First-principles data

Task: estimate the r²SCAN result for GaCu4La [F-43m].
Answer: mean electron effective mass 0.76 electron masses

Q: What does r²SCAN+rVV10 give for Sr2BiH [P4/nmm]?
A: The mean electron effective mass is 0.51 electron masses.

Q: What does r²SCAN+rVV10 give for NpSrBr6 [R-3]?
A: The mean electron effective mass is 14.00 electron masses.

Task: estimate the r²SCAN+rVV10 result for ordered CsI0.25Br0.75 [Cmmm].
Answer: mean electron effective mass 0.38 electron masses

Task: estimate the r²SCAN result for Li3Ce3PaS8 [R-3m].
Answer: mean electron effective mass 2.40 electron masses

Task: estimate the r²SCAN result for CsTaWO6 [Imma].
Answer: mean electron effective mass 2.00 electron masses

Task: estimate the r²SCAN result for Ag2Ga2SeTe3 [C2].
Answer: mean electron effective mass 0.08 electron masses

Q: What does r²SCAN+rVV10 give for ordered Sc0.25Ga0.5Al0.25N [Pm] (at 4 GPa)?
A: The mean electron effective mass is 0.29 electron masses.

Task: estimate the GGA-PBEsol result for Al2BiLaO6 [I4mm].
Answer: mean electron effective mass 0.32 electron masses

Q: What does r²SCAN give for Hg2PdCs2H4 [I4/mmm]?
A: The mean electron effective mass is 0.15 electron masses.

Q: What does r²SCAN+rVV10 give for ZnRb2SbH [P21/m]?
A: The mean electron effective mass is 0.66 electron masses.

Q: What does HLE17 give for silver metaborate [I-42d]?
A: The mean electron effective mass is 0.49 electron masses.

Q: What does r²SCAN+rVV10 give for Cs3HF2 [I4/mmm]?
A: The mean electron effective mass is 0.66 electron masses.

Task: estimate the r²SCAN+U result for TiNiCa3O6 [R-3c].
Answer: mean electron effective mass 14.00 electron masses

Task: estimate the r²SCAN result for Na5Co2S4Br [I4mm].
Answer: mean electron effective mass 11.00 electron masses

Q: What does r²SCAN+U give for VCr2Li3O6 [C2/m]?
A: The mean electron effective mass is 32.00 electron masses.

Task: estimate the TASK result for W2ZnY2Pb2O12 [R-3] (remark: doubtful).
Answer: mean electron effective mass 2.49 electron masses

Task: estimate the r²SCAN+rVV10 result for RbN2H6I [C2/c].
Answer: mean electron effective mass 0.40 electron masses

Q: What does r²SCAN+rVV10 give for ordered Mg0.2Hg0.8S [P3m1]?
A: The mean electron effective mass is 0.07 electron masses.

Task: estimate the OFR2 result for CuCd2GaTe4 [I-4].
Answer: mean electron effective mass 0.06 electron masses

Task: estimate the r²SCAN+rVV10 result for cubic sodium tetraselenoantimonate [I-43m].
Answer: mean electron effective mass 0.59 electron masses

Q: What does r²SCAN+U give for VMnO3 [Cmcm]?
A: The mean electron effective mass is 2.40 electron masses.

Task: estimate the r²SCAN result for Li2BeH4 [P21/c].
Answer: mean electron effective mass 0.71 electron masses

Q: What does r²SCAN give for BiHgBaNa [F-43m] (+0.5% biaxial strain in the (111) plane)?
A: The mean electron effective mass is 0.19 electron masses.